DFT results

Within PET-OMAD-S (machine-learned potential), trigonal Rh₃Ag₂Sb (space group P-3m1, trigonal) is found to have a cell volume V (Z = 1) of 92.62 Å³ and a volume per atom of 15.44 Å³.
rhombohedral CoFe (space group R-3m, rhombohedral) was studied in PET-OMat-S (machine-learned potential), where its cell volume V (hexagonal axes, Z = 3) equals 68.87 Å³.